Computed values

Formula & Space group & Functional & Result \\
\hline
hexagonal molybdenum rhenium selenide (MoReSe$_4$) & P-6m2, no. 187 & optB88-vdW & volume of the unit cell (6 atoms) 129.3 Å³; volume per atom 21.55 Å³ \\
Hf3SnGe2Si2O16 & C2 & GGA-PBEsol & volume of the unit cell 477.9 Å³; number of formula units Z 2; volume per atom 9.956 Å³ \\
Hf2AlSi2 & C2/m & GGA-PBEsol & volume of the unit cell (Z = 2) 164.1 Å³; volume per atom 16.41 Å³ \\
orthorhombic calcium lead hafnium oxide (CaPbHf$_2$O$_6$) & Amm2, no. 38 & GGA-PBEsol & volume of the unit cell 267.4 Å³; number of atoms in the cell 20; volume per atom 13.37 Å³ \\
ZnPtSn & F-43m & HSE & volume of the unit cell 235.4 Å³; number of atoms in the cell 12 \\
trigonal NbHfSe$_2$Te$_2$ & P3m1, no. 156 & rVV10 & volume of the unit cell 161.4 Å³; number of atoms in the cell 6; volume per atom 26.90 Å³ \\
tetragonal La$_2$SrTe$_2$F$_4$ & I4/mmm, no. 139 & r2SCAN+D3(BJ) & volume of the unit cell 377.3 Å³; number of formula units Z 2 \\
triclinic potassium trithiostannate (K$_2$SnS$_3$) & P-1, no. 2 & r2SCAN+rVV10 & volume of the unit cell (12 atoms) 350.3 Å³ \\